DFT results

BiSbTe (Pnma) | r2SCAN+rVV10 | volume of the unit cell (Z = 4) 397.1 Å³
WTe₂ (Pnma) | r2SCAN+D3(BJ) | volume of the unit cell (Z = 4) 313.0 Å³
LaNi₉Si₄ (I4/mcm) | r2SCAN meta-GGA | volume of the unit cell (Z = 4) 690.5 Å³
TiTaO4 (I41md) | r2SCAN meta-GGA | volume of the unit cell 271.9 Å³ | number of formula units Z 4 | volume per atom 11.33 Å³
SrCaS₂ (R-3m) | r2SCAN meta-GGA | volume of the unit cell (hexagonal axes, 12 atoms) 303.5 Å³
Ge₅Si₃ (Pmm2) | GGA-PBEsol | volume of the unit cell 174.5 Å³ | number of atoms in the cell 8
hexagonal Ni2In (P63/mmc) | r2SCAN meta-GGA | volume of the unit cell 81.88 Å³ | number of atoms in the cell 6 | volume per atom 13.65 Å³
CdHg₂ZnS₃Se (Pm) | HSE06 hybrid DFT | volume of the unit cell 200.2 Å³ | number of atoms in the cell 8
Ti₄ZnPbC₂ (P-6m2) | r2SCAN meta-GGA | volume of the unit cell (Z = 1) 117.3 Å³
Ti₄AuAsN₂ (P-6m2) | DFT-LDA | volume of the unit cell (8 atoms) 99.93 Å³
La2C (P4/mmm) | TM | volume of the unit cell 77.57 Å³ | number of formula units Z 1
Mg₂PbZnS₄ (Pm) | DFT-LDA | volume of the unit cell (Z = 1) 179.1 Å³ | volume per atom 22.39 Å³
L12 Co₃Pt | MEAM (force field) | volume of the unit cell (4 atoms) 50.31 Å³ | volume per atom 12.58 Å³
cubic BaF₂ (Fm-3m) | HSE06 hybrid DFT | volume of the unit cell (12 atoms) 239.2 Å³
WGe₂ (I4/mmm) | GGA-PBEsol | volume of the unit cell (6 atoms) 89.61 Å³
FeSb₂ (I4/mcm) | MACE-MPA-0 (machine-learned potential) | volume of the unit cell 238.6 Å³ | number of formula units Z 4
Au₂SnIn (P3m1) | DFT-LDA | volume of the unit cell (4 atoms) 90.03 Å³
HfAuAl (P-6m2) | HSE06 hybrid DFT | volume of the unit cell 54.28 Å³ | number of formula units Z 1
CdIn₂SnAs₄ (I-42m) | HISS | volume of the unit cell (Z = 2) 445.7 Å³
weberite Na₂CuGaF₇ | r2SCAN meta-GGA | volume of the unit cell 1077 Å³ | number of formula units Z 8
Ru₂FeSn (Fm-3m) | GGA-PBE | volume of the unit cell 240.7 Å³ | number of atoms in the cell 16
Ru₂Ni₉As (P4/mmm) | r2SCAN meta-GGA | volume of the unit cell 135.1 Å³ | number of formula units Z 1
NaNbO₃ (R3c) | r2SCAN meta-GGA | volume of the unit cell (hexagonal axes, 30 atoms) 359.1 Å³
CH₅PO (C2/m) | r2SCAN+rVV10 | volume of the unit cell (Z = 4) 311.7 Å³